crystal & space group & system & experimental value & theory & remark & result \\
\hline
NbAs(001) grown on BAs(110) & - & - & - & r2SCAN+rVV10 & - & d$_{min}$ (film–substrate) 2.16 angstrom \\
Sr$_2$Mg$_6$Ag$_3$ & P$\bar{6}$2m & - & - & r2SCAN meta-GGA & - & d$_{NN}$(Mg–Ag) 2.75 angstrom; d$_{NN}$(Sr–Ag) 3.50 angstrom \\
LaNi$_2$Ge$_2$ & I4/mmm & - & - & r2SCAN meta-GGA & - & DOS within ~0.2 eV of E$_F$ 0.771 states/eV per atom \\
Ba$_3$EuI$_8$ & I4/mmm & - & - & r2SCAN+rVV10 & - & VBM offset between the two spin channels 2.01 eV; width of the fully spin-polarized energy window above the CBM 0.15 eV \\
BaMgAsF & P4/nmm & holes & - & r2SCAN+SOC & - & absolute Seebeck coefficient S(T = 600 K) at doping level N = 1e+18 cm⁻³ 660 μV/K; absolute Seebeck coefficient S(T = 600 K) at doping level N = 1e+19 cm⁻³ 462 μV/K; absolute Seebeck coefficient S(T = 600 K) at doping level N = 1e+20 cm⁻³ 270 μV/K; absolute Seebeck coefficient S(T = 600 K) at doping level N = 1e+21 cm⁻³ 104 μV/K \\
K3Mg2F7 & I4/mmm & - & - & DFT (PBEsol) & - & heat of formation -3.23 eV/atom \\
Pt$_5$AlP & P4/mmm & - & - & PBEsol+SOC & - & dimensionless electron–phonon coupling (EPC) strength λ 0.14; relative contribution of the three lowest phonon branches to λ 38 %; critical temperature for superconductivity 0.00 K; superconducting Tc from anisotropic theory 0.00 K; phonon-enhanced Sommerfeld coefficient 2.3 mJ/(K² mol of formula units); electronic density of states N(E$_F$) for both spin directions 0.12 per eV per atom \\
Ni$_6$Rh$_5$Pt & Immm & - & - & r2SCAN meta-GGA & - & spontaneous magnetization 0.81 T; spin polarization P at the Fermi energy -56 % \\
CdZn3O4 & P-4m2 & -0.75% biaxial strain in the (001) plane & - & WC & - & V/N 12.7 A^3/atom \\
Bi$_2$(SO$_4$)$_3$ & C2/c & holes & - & HSE06+SOC & - & absolute Seebeck coefficient S(T = 300 K) at doping level N = 1e+18 cm⁻³ 735 μV/K; absolute Seebeck coefficient S(T = 300 K) at doping level N = 1e+19 cm⁻³ 536 μV/K; absolute Seebeck coefficient S(T = 300 K) at doping level N = 1e+20 cm⁻³ 339 μV/K; absolute Seebeck coefficient S(T = 300 K) at doping level N = 1e+21 cm⁻³ 143 μV/K \\
Na$_3$LiTc$_2$O$_6$ & C2/m & - & - & r2SCAN meta-GGA & - & electron effective mass at 6° from the a axis 4.5 m₀; electron mass parallel to the b-axis 5.0 m₀; electron effective mass in a direction tilted 6 degrees from the perpendicular to the ab plane 18 m₀ \\
YRhAu2 & P4/mmm & - & - & PET-OMAD-S (machine-learned potential) & - & V/N 17.5 A^3/atom \\
BiNbO$_4$ & C2/c & n-type carriers & - & r2SCAN+SOC & - & peak thermoelectric power factor per relaxation time at 300 K 13 ×10¹⁰ W/(m K² s); peak thermoelectric power factor per relaxation time at 600 K 30 ×10¹⁰ W/(m K² s); peak thermoelectric power factor per relaxation time at 900 K 42 ×10¹⁰ W/(m K² s) \\
Hf$_2$BBi & P6$_3$/mmc & - & - & r2SCAN+rVV10 & - & V/N 19.0 A^3/atom \\
CuMg$_4$O$_5$ & I4/mmm & - & - & r2SCAN meta-GGA & - & magnetization M 0.10 μB/atom \\
NaAgF$_2$ & P6$_3$/mmc & (11$\bar{2}$2) face & - & r2SCAN meta-GGA & - & surface energy 0.55 J m-2 \\
YbPb$_3$ & Pm$\bar{3}$m & (111) face, 8.3 Å slab & - & TM & doubtful & DOS within ~0.2 eV of E$_F$ 0.668 states/eV per atom \\
Ca$_2$Pd$_5$Zn$_5$ & Pmmm & - & - & r2SCAN meta-GGA & - & CIELAB lightness L* 83; CIELAB a* 3; yellowness (b*) 9; chroma (C*$_{ab}$) 9 \\
K$_2$AgFeCl$_6$ & P2$_1$/c & - & - & r2SCAN+U+rVV10 & - & main component V$_{zz}$ of the EFG tensor at Fe -0.50 ×10²¹ V/m²; η$_Q$(Fe) 0.57 \\
Ge$_2$MoF$_8$ & P$\bar{1}$ & - & - & r2SCAN+U+rVV10 & - & VBM offset between the two spin channels 0.68 eV; width of the fully spin-polarized energy window above the CBM 1.06 eV \\
amorphous Zr66Ta34 oxide & - & - & - & r2SCAN+rVV10 & a learned potential made the glass & mass density 6.486 g/cm³; elastic modulus 121.936 GPa; average coordination number of the cations 6.335; mean bond length ⟨d⟩ 2.084 angstrom; ΔE$_f$ -3.425 eV/atom \\
Ba$_2$Ag$_3$Zn & Fmmm & - & - & r2SCAN meta-GGA & - & CIELAB lightness L* 83; CIELAB a* 0.00; yellowness (b*) 2; chroma (C*$_{ab}$) 2 \\
P4/nmm LaCuOSe(100) on C2/m Ga2O3(100) & - & - & - & r2SCAN+rVV10 & - & interface separation energy 0.746 J m-2; d$_{min}$ (film–substrate) 2.00 angstrom; potential step due to the interface dipole -0.817 eV \\
Al4BAs3Sb2 & Cm & - & - & PET-OMat-S (machine-learned potential) & without LO-TO splitting & highest phonon wavenumber at q = 0 (without LO–TO splitting) 557 cm-1 \\
fluorite-type PtSn$_2$ & - & under biaxial strain of +1.5% in the (111) plane, other dimensions fixed & - & LDA+SOC & - & DOS within ~0.2 eV of E$_F$ 0.395 states/eV per atom; average v$_F$ 8.047 10⁵ m/s \\
ZrO2 & C2/m & - & ZrO2 (phase not stated): density = 5.68 g/cm³ (powder, 298 K), cohesive energy = 7.7 eV per atom (heat of atomization, solid oxide) & r2SCAN meta-GGA & - & ρ 4.30 g/cm³; energy above the convex hull of competing phases 162 meV atom⁻¹; cohesive energy (E$_{coh}$) 7.37 eV/atom \\
CdHfO$_3$ & R3 & 88% unlike-species pairs, R3 ordering & - & HSE06 hybrid DFT & - & theoretical energy band gap 3.99 eV \\
BaAuGe & P-6m2 & - & - & r2SCAN meta-GGA & - & ρλ figure of merit along the worst transport axis 51.0 ×10⁻¹⁶ Ω m² \\
UPt$_2$Si$_2$ & I4/mmm & - & UPt2Si2 (P4/nmm): ordered moment = 1.67 μB (for U) & HSE12 & - & largest single-site spin moment (m$_{max}$) 2.571 μB \\
Rb$_2$AgTaS$_4$ & Fddd & holes & - & r2SCAN+SOC & - & peak thermoelectric power factor per relaxation time at 300 K 12 ×10¹⁰ W/(m K² s); peak thermoelectric power factor per relaxation time at 600 K 27 ×10¹⁰ W/(m K² s); peak thermoelectric power factor per relaxation time at 900 K 37 ×10¹⁰ W/(m K² s) \\
Cd4HgSSe4 & R3m & +1.6% biaxial strain in the (0001) plane & - & HSE06 hybrid DFT & - & theoretical energy band gap 0.94 eV \\
Sc$_3$Pd$_2$Ga$_3$Si & P$\bar{6}$2m & - & - & HSE06 hybrid DFT & - & lowest optical phonon frequency at Γ (imaginary shown as negative) 103.4 cm-1 \\